DFT results

Q: What does DFT (r2SCAN) give for Pt3CuAl [#63]?
A: The energy above the convex hull is 12 meV/atom, the cohesive energy (E_coh) is 5.53 eV per atom, the DOS(EF) is 0.38 per eV per atom, the band-structure Sommerfeld coefficient γ_band is 4.50 mJ/(mol K²), the crystallographic density Dx is 15.96 g/cm3 and the formation enthalpy with spin-orbit coupling is -0.597 eV per atom.

Task: estimate the r2SCAN+rVV10 result for a-Ge35Se65 (at.%) (remark: a learned potential made the glass).
Answer: vibrational entropy at 300 K 4.75 k_B per atom and zero-point energy per atom 28.7 meV/atom

Task: estimate the PBEsol+DMFT result for fct CoPt (+1.5% biaxial strain in the (001) plane).
Answer: electronic heat capacity coefficient 40.44 mJ/(mol K²)

Q: What does DFT (r2SCAN) give for CaSiB [P-6m2]?
A: The energy above the convex hull is 97 meV/atom, the cohesive energy (E_coh) is 4.75 eV per atom, the DOS(EF) is 0.31 per eV per atom, the band-structure Sommerfeld coefficient γ_band is 2.19 mJ/(mol K²) and the crystallographic density Dx is 2.75 g/cm3.